Calculated properties

Sr3LaBi3 (P2_13), temperature: 600, bands: hse06, carriers: electrons, doping: 19 by AMSET without the carriers' screening of phonons (r²SCAN's bands fitted to HSE06's, with spin-orbit coupling) -> thermoelectric power from AMSET for 10¹⁹ electrons/cm³ at 600 K -492 μV K⁻¹